DFT results

## trigonal N6SiW3 (space group P-31m, No. 162)
r2SCAN results
magnetic moment: 0.00 μB/formula unit

## orthorhombic CuIrTe2 (space group Pnnm, No. 58)
r²SCAN+rVV10 results
magnetic moment: 0.00 μB/formula unit

## NbZr2TiO8 (space group P-4m2)
PBEsol results
magnetic moment: 0.4 μB/formula unit

## cubic Co4MnSc (space group F-43m, No. 216)
PBEsol results
magnetic moment: 9.02 μB/formula unit

## rhombohedral chromium trifluoride (space group R-3c, No. 167)
PBE results
magnetic moment: 0.00 μB/formula unit

## BeGeN2 (space group I-42d)
r2SCAN results
magnetic moment: 0.00 μB/formula unit

## hexagonal Fe2Ge (space group P63/mmc, No. 194)
BLYP results
remark: another spin order may be lower
magnetic moment: 3.45 μB/formula unit

## cubic zirconium dioxide (space group Fm-3m, No. 225)
r2SCAN results
magnetic moment: 0.00 μB/formula unit

## rhombohedral CaNiO2 (space group R-3m, No. 166)
r2SCAN results
magnetic moment: 0.00 μB/formula unit

## tetragonal Co3Cu5 (space group P4/mmm, No. 123)
SCAN+rVV10 results
magnetic moment: 5.30 μB/formula unit

## CoPt (space group Pmma)
PBEsol results
remark: not the ground state
magnetic moment: 0.00 μB/formula unit

## trigonal AgCd4 (space group P-3m1, No. 164)
r²SCAN+rVV10 results
magnetic moment: 0.00 μB/formula unit

## cubic O8Po3Te (space group Ia-3, No. 206)
HSE06 results
magnetic moment: 0.00 μB/formula unit

## orthorhombic CoNi4Sb4Te (space group Cmcm, No. 63)
r2SCAN results
magnetic moment: 0.00 μB/formula unit

## monoclinic Ga2Mg2Sb2SeTe (space group Pm, No. 6)
r²SCAN+rVV10 results
magnetic moment: 0.00 μB/formula unit

## triclinic As3CsO6 (space group P1, No. 1)
HSE06 results
magnetic moment: 0.00 μB/formula unit